r2SCAN+rVV10 with HSE06 band edges gives As vacancy in Ca6Sb2AsP in P21/c (in the growth that favours it most) a formation energy with Fermi level in mid gap of 1.51 eV. LDA gives TiSi₄C₅ in R3m, rhombohedral a hole mass (harmonic mean over directions) of 0.763 m_e. r2SCAN with spin–orbit coupling gives MgFe₃Al₉ in C2/m, monoclinic a magnetic anisotropy constant of 0.13 MJ/m³, a magnetic anisotropy energy of 0.051 meV per magnetic atom, a magnetic anisotropy field of 1.1 T, a magnetic hardness parameter of 1.35, a bound on the energy product of 18 kJ/m³ and a spin magnetisation of 0.30 T. r2SCAN with spin–orbit coupling predicts that TiRuIrIn in F4̄3m, cubic (remark: The undoped crystal's own electrons and holes change the coefficient by 10 μV/K or more up to 10²⁰ per cm³ at 300 K, up to 10²⁰ at 600 K and up to 10²⁰ at 900 K, and the second set's often at heavier doping and lower temperature too. Those values, of which some even have their sign reversed, hang on the overlap, and on giving electrons and holes the same relaxation time. HSE06 gives these bands a gap of 0.26 eV) has a undoped conductivity over relaxation time (300 K) of 16 ×10¹⁸ per Ω m s, a undoped conductivity over relaxation time (600 K) of 24 ×10¹⁸ per Ω m s and a undoped conductivity over relaxation time (900 K) of 33 ×10¹⁸ per Ω m s. r2SCAN gives GdZnTl in P6₃/mmc, hexagonal a colour CIELAB (L*) of 78, a colour CIELAB (a*) of 0.00, a colour CIELAB (b*) of 4 and a colour CIELAB (C*) of 4. r2SCAN gives CaY₂CSb in P4/mmm, tetragonal a nearest neighbours (Y–C) of 2.44 Å, a nearest neighbours (Ca–C) of 2.48 Å and a nearest neighbours (Ca–Sb) of 3.44 Å. HSE06 with spin–orbit coupling gives free holes in Ti₃SnO₈ in Immm, orthorhombic a Seebeck coefficient at 900 K (doping 1e+18 per cm³) of 716 μV/K, a Seebeck coefficient at 900 K (doping 1e+19 per cm³) of 518 μV/K, a Seebeck coefficient at 900 K (doping 1e+20 per cm³) of 321 μV/K and a Seebeck coefficient at 900 K (doping 1e+21 per cm³) of 143 μV/K. HSE06 gives wolframite-type ScTaO₄ in P2/c, monoclinic (uniaxial strain ε = -1% along [100]) a calculated smallest direct gap of 5.792 eV. r2SCAN gives YNiSi in Pnma, orthorhombic a calculated band gap of 0.00 eV. HSE06 predicts that Co₅Ni in P4/mmm, tetragonal (remark: doubtful: the run may have ended in a false, metastable or unconverged electronic or spin state) has a density of states within about 0.2 eV of the Fermi level of 0.386 states/eV per atom, a spin polarisation near the Fermi level of -52.94 %, an elastic constant C11 of 121.6 GPa, an elastic constant C12 of 39.00 GPa, an elastic constant C13 of 157.4 GPa and an elastic constant C33 of 250.4 GPa. optPBE-vdW predicts that AgAuGa₂Se₄ in Ama2, orthorhombic (remark: doubtful: it includes the strain energy of another functional's geometry) has an energy of formation of -0.30 eV/atom. PBEsol predicts that ordered Pd₄Te₀.₅S₀.₅ in P4̄, tetragonal (-2.4% biaxial strain in (001), no Poisson relaxation) has a lowest optical phonon at the zone centre (negative if imaginary) of 66.73 cm⁻¹. r2SCAN+rVV10 gives AlLaBSiON glass (20.4 at.% Al, 9.8 at.% La, 6.8 at.% B, 5.5 at.% Si, 39.7 at.% O and 17.8 at.% N) (remark: a learned potential made the glass) a mean Born charge (Al) of 2.70 e, a mean Born charge (B) of 1.97 e, a mean Born charge (La) of 3.99 e, a mean Born charge (N) of -2.37 e, a mean Born charge (O) of -2.06 e and a mean Born charge (Si) of 3.10 e. DD-RSH-CAM predicts that K₂S₅ in P2₁2₁2₁, orthorhombic has a calculated band gap of 3.60 eV. r2SCAN predicts that ScRe₂O₆ (100) in P2₁/c, monoclinic (top layer O, then Sc) has a work function of 5.54 eV. r2SCAN+rVV10 predicts that Na₂ZrTe₂Se in C2/m, monoclinic has a mean Bader charge (Na) of 0.85 e, a mean Bader charge (Zr) of 1.95 e, a mean Bader charge (Te) of -1.19 e and a mean Bader charge (Se) of -1.27 e. r2SCAN+U predicts that CoGa(BO₃)₂ in R3̄, rhombohedral (at a temperature of 600 K) has a cubic forces at classical thermal displacements percent of harmonic of 17, a four phonon percent of heat carrying phonons scattering of 6 and a tunnelling percent of conductivity of 4. r2SCAN predicts that Cu₂PdO₄ in P1̄, triclinic (at a temperature of 300 K) has a frequency below which heat is carried (50%) of 77 cm-1 and a frequency below which heat is carried (90%) of 191 cm-1. r2SCAN with spin–orbit coupling predicts that electrons in the conduction band of LiNbO3-type ZnSnO₃ has a highest power factor over relaxation time (300 K) of 1.9 ×10¹⁰ W/(m K² s), a highest power factor over relaxation time (600 K) of 5.4 ×10¹⁰ W/(m K² s) and a highest power factor over relaxation time (900 K) of 9.7 ×10¹⁰ W/(m K² s). r2SCAN+rVV10 shifted to the HSE06 gap predicts that As2Se2S in P-1 has a refractive index at long wavelengths of 2.91, an electronic permittivity of 8.44, a refractive index at 589 nm of 3.10, a birefringence at long wavelengths of 0.526, a birefringence at 589 nm of 0.601 and an onset of direct absorption at 1 per μm of 1.28 eV. In the lab, As2Se2S (amorphous) shows a refractive index of 2.7 (at 1550 nm). r2SCAN gives Ag2MgSiS4 in I-42m a refractive indices for light polarised (across c) of 2.248 and a refractive indices for light polarised (along c) of 2.393. HSE06 predicts that Sr3CaFe4O12 in Amm2 has a calculated gap of one spin of 1.97 eV. r2SCAN+rVV10 predicts that amorphous Ge23Sb6Se47S24 (remark: a learned potential made the glass) has a density of 3.73 g/cm³. rigid-ion Morse (force field) predicts that Mg₇MnO₈ in P4/mmm, tetragonal (remark: without LO-TO splitting) has a top optical phonon of 668 cm-1.